HSE06 run on Sn₃Cu₄AuLa₂ in C222, point defect Cd_Cu (site 1 of 3), site fraction 1/12 finished: density of states within about 0.4 eV of the Fermi level = 0.344 states/eV per atom
HISS run on Ni₅Ir₃Si₈ in Cm, point defect Pt_Ir (6-fold site), site fraction 1/6 finished: density of states within about 0.4 eV of the Fermi level = 0.149 states/eV per atom
optPBE-vdW run on NiCo2O4 in Imma, neutral Co-on-Ni antisite, 28-atom cell (remark: doubtful) finished: density of states within about 0.4 eV of the Fermi level = 0.478 states/eV per atom, spin polarisation near the Fermi level = -58.76 %, net spin moment of the cell = 8.998 μB, largest spin moment on one atom = 2.371 μB
HSE06 run on ReWNb₂S₈ in Pmm2, same cell size and shape as Nb₂WReSe₈ finished: density of states within about 0.4 eV of the Fermi level = 0.224 states/eV per atom, spin polarisation near the Fermi level = -44.37 %, largest spin moment on one atom = 0.548 μB
MS0 run on ZrTiCu2Si4 in P4mm, neutral Zr vacancy, 32-atom cell finished: density of states within about 0.4 eV of the Fermi level = 0.383 states/eV per atom
r2SCAN run on ordered Sn₁.₅Ge₀.₅CPb in R3m finished: density of states within about 0.4 eV of the Fermi level = 0.309 states/eV per atom, highest zone-centre vibration of the computed cell = 717.5 cm⁻¹
r²SCAN+D3(BJ) run on SnGa₅Ba₅ in P6̄m2, +3.6% (0001) biaxial strain finished: density of states within about 0.4 eV of the Fermi level = 0.357 states/eV per atom, mean in-plane stress, positive in tension = 0.872 GPa
r²SCAN+rVV10 run on AlCoIrTi in F4̄3m, point defect Ni_Ir, site fraction 1/8 finished: density of states within about 0.4 eV of the Fermi level = 0.296 states/eV per atom, spin polarisation near the Fermi level = 91.47 %, net spin moment of the cell = 9 μB, largest spin moment on one atom = 1.319 μB
HSE12s run on ZnRh₆Ir in P4/mmm, point defect Cu_Rh (next to 4 Ir and 8 Rh), site fraction 1/24 finished: density of states within about 0.4 eV of the Fermi level = 0.598 states/eV per atom
r2SCAN run on Fe4MnCoPt4Ni2 in P4mm finished: density of states within about 0.4 eV of the Fermi level = 0.695 states/eV per atom, spin polarisation near the Fermi level = -58.71 %, largest spin moment on one atom = 3.853 μB
HLE17 run on yttrium disilicide in P6/mmm, point defect Li_Si, 12.5% Li doping finished: density of states within about 0.4 eV of the Fermi level = 0.383 states/eV per atom
r2SCAN run on Ba3ScBi2O9 in P-3m1, neutral Ba vacancy (site 2 of 2), 30-atom cell finished: density of states within about 0.4 eV of the Fermi level = 0.132 states/eV per atom
PBEsol run on MoAs2 in Pa-3 finished: density of states within about 0.4 eV of the Fermi level = 0.875 states/eV per atom, spin polarisation near the Fermi level = 23.41 %, largest spin moment on one atom = 1.737 μB, energy relative to the C2/m structure = 700.3 meV/atom
PBEsol run on Fe15Pd in Pm-3m, neutral Fe vacancy (site 2 of 4), 32-atom cell finished: density of states within about 0.4 eV of the Fermi level = 1.010 states/eV per atom, spin polarisation near the Fermi level = 9.69 %, net spin moment of the cell = 68.03 μB, largest spin moment on one atom = 2.530 μB
PBEsol run on AlBaAs₂O₈ in P3̄m1 finished: density of states within about 0.4 eV of the Fermi level = 0.568 states/eV per atom, shear modulus (Hill average) = 28.67 GPa, Young's modulus (Hill average) = 76.04 GPa, elastic constant C11 = 163.1 GPa, elastic constant C12 = 85.40 GPa, elastic constant C13 = 33.04 GPa
r2SCAN run on Ni₄RhNb in F4̄3m, point defect Ta_Nb, site fraction 1/4 finished: density of states within about 0.4 eV of the Fermi level = 1.075 states/eV per atom
HISS run on In₄MgLiSr₆ in C2/m, under uniaxial strain of -1.5% in the [100] direction, other dimensions fixed finished: density of states within about 0.4 eV of the Fermi level = 0.587 states/eV per atom
HSE06 run on ordered W₀.₁₈₇₅Mo₀.₈₁₂₅ in Amm2 finished: density of states within about 0.4 eV of the Fermi level = 0.445 states/eV per atom
optPBE-vdW run on BiAg₃Se₄ in I4̄2m, point defect Na_Ag (site 1 of 2), site fraction 1/12 finished: density of states within about 0.4 eV of the Fermi level = 0.579 states/eV per atom
r2SCAN run on Ir₃Co₁₃ in P4/mmm finished: density of states within about 0.4 eV of the Fermi level = 0.940 states/eV per atom, spin polarisation near the Fermi level = -70.91 %, largest spin moment on one atom = 2.105 μB
r²SCAN+SOC run on Ga₂InCa₅ in Fmmm finished: density of states within about 0.4 eV of the Fermi level = 0.706 states/eV per atom
r²SCAN-L run on ordered HfTaSe₃.₅Te₀.₅ in Pm, neutral point defect V_Se (site 3 of 7), supercell size: 24 atoms finished: density of states within about 0.4 eV of the Fermi level = 0.307 states/eV per atom
rev-vdW-DF2 run on Ba3MgO in Pm-3m, S substituting for O, 1 in 8 finished: density of states within about 0.4 eV of the Fermi level = 0.878 states/eV per atom
HSE06 run on CuPdBa₂N in P4/mmm, point defect Cl_N, site fraction 1/6 finished: density of states within about 0.4 eV of the Fermi level = 0.197 states/eV per atom
HSE06 run on PdRu₅Zr₆ in C2/m finished: density of states within about 0.4 eV of the Fermi level = 0.434 states/eV per atom
rVV10 run on PtTiNb2S8 in P3m1, neutral Pt-on-S antisite (site 2 of 8), 36-atom cell finished: density of states within about 0.4 eV of the Fermi level = 0.431 states/eV per atom
PBEsol run on NbFe8Al3 in P3m1, Pb substituting for Al (next to 3 Al, 12 Fe and 1 Nb), 1 in 9 finished: density of states within about 0.4 eV of the Fermi level = 0.986 states/eV per atom, spin polarisation near the Fermi level = 0.92 %, net spin moment of the cell = 32.79 μB, largest spin moment on one atom = 1.682 μB
HSE06 run on Hf2PdSb3 in P-4m2, Pt substituting for Pd, 1 in 4 finished: density of states within about 0.4 eV of the Fermi level = 0.403 states/eV per atom
PBEsol run on InCoSc₃ in P6₃/mmc finished: density of states within about 0.4 eV of the Fermi level = 0.854 states/eV per atom
HSE06+D3(BJ) run on ordered TaW₀.₅Mo₀.₅Se₄ in P6̄m2, point defect Sb_Se (site 2 of 4), site fraction 1/32 (remark: doubtful: the cells may differ in a second way, such as a distortion that only some of them made, so their differences needn't come from the stated change) finished: density of states within about 0.4 eV of the Fermi level = 0.344 states/eV per atom
HSE06 run on Pd5SnSi in P4/mmm, Al substituting for Si, 1 in 4 finished: density of states within about 0.4 eV of the Fermi level = 0.175 states/eV per atom
HSE06 run on PtPdCr₆N₂ in Fm3̄m finished: density of states within about 0.4 eV of the Fermi level = 0.588 states/eV per atom, shear modulus (Hill average) = 195.8 GPa, Young's modulus (Hill average) = 478.1 GPa, highest zone-centre vibration of the computed cell = 727.9 cm⁻¹, Poisson's ratio (Hill average) = 0.221, longitudinal speed of sound in a polycrystal = 7.482 km/s